DFT results

Task: estimate the r2SCAN result for Ge4Te3Se [R3m].
Answer: average total dielectric constant (electronic + ionic) 90.7, mean energy ⟨ħω⟩ of the polar phonon modes 19 meV and average phonon energy ⟨ħω⟩ 14 meV

Task: estimate the r2SCAN result for NbInMg2O6 [R3].
Answer: average total dielectric constant (electronic + ionic) 16.5, mean energy ⟨ħω⟩ of the polar phonon modes 79 meV and average phonon energy ⟨ħω⟩ 46 meV